orthorhombic Ag1 Ni2 Sr2 [Immm] by r2SCAN → computed E_g 0.00 eV
trigonal Ag2 Ni1 O3 [P-3m1] by r²SCAN+U → computed E_g 0.00 eV
triclinic Bi8 Ni1 O28 Si7 [P1] by HSE06 → computed E_g 0.68 eV
triclinic Au3 Mg1 Pd2 [P-1] by r2SCAN → computed E_g 0.00 eV